Computed values

Task: estimate the DFT-HSE06 result for La-site Si in hexagonal lanthanum sesquioxide.
Answer: metastable transition level above valence band (+1/0) 4.76 eV, metastable transition level below conduction band (+1/0) 0.55 eV, metastable transition level above valence band (0/-1) 4.54 eV and metastable transition level below conduction band (0/-1) 0.76 eV

Q: What does DFT-PBEsol give for V7Zn (space group I4/mmm)?
A: The density of states within about 0.2 eV of the Fermi level is 1.391 states/eV per atom, the shear modulus (Hill average) is 41.62 GPa, the Young's modulus (Hill average) is 116.2 GPa, the elastic constant C11 is 254.4 GPa, the elastic constant C12 is 150.3 GPa and the elastic constant C13 is 153.0 GPa.

Q: What does r2SCAN+U shifted to the HSE06 gap give for MgCoO(PO4) (space group P-1)?
A: The theoretical onset above band gap is 0.04 eV, the onset of direct absorption at 10 per μm is 3.11 eV, the direct absorption at 589 nm is 0.00 per μm and the efficiency of an ideal solar cell 0.5 μm thick by direct absorption is 4.3 %.

Task: estimate the r2SCAN+rVV10 result for Pm-3m Cu3Au(111) on P63/mmc MoSe2(0001).
Answer: shortest distance across 2.66 Å and interface dipole 0.69 eV

Task: estimate the r2SCAN+U+rVV10 result for Tl2MoBr4Cl2 (space group C2/m).
Answer: mean Bader charge (Tl) 0.75 e, mean Bader charge (Mo) 1.82 e, mean Bader charge (Br) -0.53 e and mean Bader charge (Cl) -0.59 e

Task: estimate the PBEsol+DMFT at 600 K with J = 0.38 eV result for cubic perovskite SrTcO3 (j: 0.38, double counting: following, bands: pbesol, kelvin: 600).
Answer: magnetic ions' share of the states at the poorer edge of the gap by DMFT, taken as 0 if there is no gap or a wide band sets it 0.00 %

Q: What does HSEsol give for a (001)-oriented YNiAl3 surface (space group Pnma) (10.6 Å thick) (remark: doubtful: it includes the strain energy of another functional's geometry)?
A: The surface energy is 1.89 J/m².

Task: estimate the DFT-r2SCAN result for Rh5GeB2 (space group Immm).
Answer: quadrupole coupling size (B) 0.164 MHz and highest NQR line (B) 0.083 MHz

Task: estimate the r2SCAN+rVV10 result for the interface between W(110) and Hf-terminated HfB2(0001).
Answer: work of separation 5.23 J/m², work of adhesion (at most twice the metal's surface energy) 5.23 J/m², contact angle 70 degrees and spacing 2.54 Å

Task: estimate the DFT-r2SCAN result for La3Mg2Zn (space group Cmmm).
Answer: resistivity times mean free path along worst axis 21.7 ×10⁻¹⁶ Ω m²

Task: estimate the DFT-r2SCAN result for Zr3Fe8In (space group R3m).
Answer: volume 14.8 Å³ per atom

Task: estimate the DFT (LDA) result for Mn substituting for Al in fluorite-type PtAl2 (space group Fm-3m) (1 in 16).
Answer: density of states within about 0.4 eV of the Fermi level 0.434 states/eV per atom, spin polarisation near the Fermi level -8.73 %, net spin moment of the cell 3.705 μB and largest spin moment on one atom 3.440 μB

Task: estimate the r2SCAN+rVV10 with HSE06 band edges result for S-site F in LaPS4 (space group I4_1/acd) (Wyckoff position 32g (0.1, 0.11, 0.0)) (remark: further charges may be stable).
Answer: emission width at 300 K (electron capture at charge 0) 0.55 eV

Q: What does DFT-HSE06 give for MoPAs (space group Cmc2_1) (biaxial ε∥ = -2.25%, (001) plane)?
A: The volume is 15.0 Å³ per atom.

Q: What does DFT-r2SCAN give for NiCuZn4 (space group C2/m)?
A: The absorption of a small sphere in water (400 to 700 nm) is 17 μm²/μm³ and the absorption of a small sphere in water (700 to 1350 nm) is 3.8 μm²/μm³.

Task: estimate the r2SCAN+rVV10 result for C19H16BrNO (space group P2_1).
Answer: quadrupole coupling size (N) 2.54 MHz, highest NQR line (N) 2.01 MHz, field gradient Vzz (Br) 73.1 ×10²¹ V/m², field gradient's asymmetry (Br) 0.09, quadrupole coupling size (Br) 546 MHz and highest NQR line (Br) 273 MHz